DFT results

With DFT (r2SCAN), we obtain for magnesium aluminum oxide (MgAl2O4) (Imma, No. 74) a field gradient Vzz (Mg) of 0.68 ×10²¹ V/m², a field gradient's asymmetry (Mg) of 0.86, a quadrupole coupling size (Mg) of 3.28 MHz and a highest NQR line (Mg) of 0.888 MHz.
With r2SCAN+rVV10, we obtain for ThNa2GeSe4 (P2/m, No. 10) a field gradient Vzz (Th) of -13.5 ×10²¹ V/m², a field gradient's asymmetry (Th) of 0.90, a quadrupole coupling size (Th) of 1018 MHz, a highest NQR line (Th) of 273 MHz, a field gradient Vzz (Ge) of 1.99 ×10²¹ V/m² and a field gradient's asymmetry (Ge) of 0.02.